First-principles data

## ordered YSBr0.5Cl0.5 (space group Pmm2, no. 25)
r2SCAN+rVV10 results
cell volume per atom: 27.7 Å³ per atom

## non-crystalline O-Ge (33.3 at.% Ge, balance O), cadmium at the germanium position, mean over sites
r2SCAN results
remark: the same calculation in HSE06 failed its lab check; a learned potential made the glass
transition level ε(0/-) measured from the VBM: 2.27 eV
transition level ε(-/2-) measured from the VBM: 2.15 eV
transition level ε(0/2-) measured from the VBM: 2.21 eV

## CsAcW2O7 (space group P4/mmm, no. 123)
r2SCAN+U results
tungsten 5d occupation number per atom: 3.3
centroid of the occupied W 5d PDOS (E_VBM = 0): -5.41 eV
oxygen 2p occupation number per atom: 4.9
centroid of the occupied O 2p PDOS (E_VBM = 0): -4.65 eV

## Sn3Hg3Se5Te (space group P3m1, no. 156)
PBEsol results
cell volume per atom: 25.1 Å³ per atom

## amorphous Sb51Ge17Se26Te6
r2SCAN+rVV10 results
remark: a learned potential made the glass
mass density: 5.647 g cm⁻³
modulus of elasticity in tension: 30.365 GPa
average CN: 3.000
mean bond distance: 2.729 Å
per-atom formation energy: -0.002 eV atom⁻¹

## TlPd2TiO5 (space group Pmmm, no. 47)
r2SCAN results
energy above the convex hull of competing phases: 104 meV/atom
electronic density of states at the Fermi level N(EF): 0.21 per eV per atom

## ZrMnGe (space group Pnma), (101) surface
r2SCAN results
E_surf: 2.01 J/m2

## LiAl4 (space group I4/m, no. 87)
r2SCAN results
formation energy per atom: -0.04 eV atom⁻¹

## Bi3Pt3O11 (space group Pn-3, no. 201)
r2SCAN results
11 component of the elastic stiffness tensor in Voigt notation: 265 GPa
12 component of the elastic stiffness tensor in Voigt notation: 109 GPa
44 component of the elastic stiffness tensor in Voigt notation: 56.4 GPa

## Bi3In5S12 (space group C2/m, no. 12), antisite indium on the bismuth sublattice, site 4i at 0.45 0 0.29
r2SCAN with HSE06 band edges results
remark: further charges may be stable
emission FWHM at 300 K for hole capture in charge state -2: 0.36 eV

## caesium hexafluorouranate(V) (space group R-3, no. 148)
r2SCAN+U results
shear modulus μ: 7.0 GPa
modulus of elasticity in tension: 18.0 GPa
Poisson coefficient: 0.29
ρ: 5.23 g cm⁻³
bulk modulus of elasticity: 14.0 GPa
universal anisotropy index A^U: 4.6

## ordered Mg0.25Cd0.5Hg0.25Se (space group I-42m, no. 121)
r2SCAN results
lowest zone-center optical phonon frequency (negative if imaginary): 33.77 1/cm
mean phonon thermal conductivity κph at a temperature of 300 K: 1.971 W m-1 K-1
in-plane (⊥ c) lattice thermal conductivity at 300 K: 2.020 W m-1 K-1
average κL at 300 K (isotopically pure): 1.984 W m-1 K-1

## PTeCl9 (space group Ima2)
r2SCAN+rVV10 shifted to the HSE06 gap results
na(589 nm): 2.08
nb(589 nm): 2.17
refractive index along the c axis at 589 nm: 2.18

## Pd2Au7CuSn6 (space group Pm, no. 6)
r2SCAN results
density of states N(E) averaged over approximately EF ± 0.4 eV: 0.326 states/eV per atom

## BaLu2Si3O10 (space group P2_1/m, no. 11)
r2SCAN results
cell volume per atom: 13.2 Å³ per atom

## Sr2GaGe (space group Amm2, no. 38)
r2SCAN results
product of resistivity and electron mean free path along the least favourable axis: 231 ×10⁻¹⁶ Ω m²

## Pt2IrO6 (space group C2/m), at 600 K
r2SCAN+rVV10 results
50% quantile of the κL-weighted phonon frequency distribution: 121 1/cm
90% quantile of the κL-weighted phonon frequency distribution: 210 1/cm

## Ba3Ag2P4 (space group C2/m, no. 12)
optB88-vdW results
remark: doubtful
density of states N(E) averaged over approximately EF ± 0.2 eV: 0.342 states/eV per atom

## PbNi2F6 (space group P-31m, no. 162)
r2SCAN+U results
average net Bader charge per Pb atom: 1.67 e
average net Bader charge per Ni atom: 1.49 e
average net Bader charge per F atom: -0.77 e

## rocksalt strontium polonide
r2SCAN results
shear modulus μ: 20 GPa
modulus of elasticity in tension: 49 GPa

## Zr3Os3AlSi2 (space group P-62m, no. 189), (11-21)-oriented surface
r2SCAN results
E_surf: 2.25 J/m2

## GaOF (space group Pnma)
G0W0 from r2SCAN, before the exciton results
calculated fundamental gap from G0W0 without electron–hole interaction: 5.92 eV

## Ti2Si2CrC5 (space group P3m1, no. 156)
PBEsol+DMFT results
maximum long-time d-shell magnetic moment in the paramagnetic phase: 1.849 μB
largest instantaneous d-shell magnetic moment: 2.454 μB

## C14H11NO3 (space group P2_1, no. 4)
r2SCAN+rVV10 results
energy above the convex hull: 359 meV/atom
cohesive energy Ec: 5.11 eV atom⁻¹
ρ: 1.39 g cm⁻³

## C15H10N2O (space group P-1, no. 2)
r2SCAN+rVV10 results
nitrogen 2p occupation number per atom: 3.5
centroid of the occupied N 2p PDOS (E_VBM = 0): -3.10 eV

## Ba2Cr2Ti4O13 (space group C2/m, no. 12)
r2SCAN+U results
bulk modulus K: 142 GPa

## Sc2NiIn2Sn4 (space group Cmmm, no. 65)
r2SCAN results
interband imaginary permittivity ε″ at 0.5 eV: 69
interband imaginary permittivity ε″ at 0.75 eV: 50
interband imaginary permittivity ε″ at 1 eV: 39
interband imaginary permittivity ε″ at 1.25 eV: 35
interband imaginary permittivity ε″ at 1.5 eV: 29
interband imaginary permittivity ε″ at 2 eV: 20

## Y5Pd2In (space group I4/mcm, no. 140)
r2SCAN results
local magnetic moment on In: 0.04 μB

## ordered AuIn0.5Al0.5 (space group P2_1/m, no. 11)
r2SCAN results
formation energy per atom: -0.31 eV atom⁻¹

## Cd2Hg2ZnSe5 (space group R3m), +2.4% biaxial strain in the (10-10) plane, other dimensions held
HSE06 results
calculated lowest direct band-gap energy E_dir: 0.459 eV
E_strain: 11.49 meV/atom
mean biaxial stress (tension positive): 2.614 GPa

## Ba2RuAlO6 (space group Fm-3m)
v2-sregTM results
remark: not the ground state
maximum atom-resolved spin moment: 1.829 μB

## trisodium arsenide (space group P6_3/mmc, no. 194)
r2SCAN results
bulk modulus K: 25 GPa
lab value: bulk modulus 24.5 GPa (α)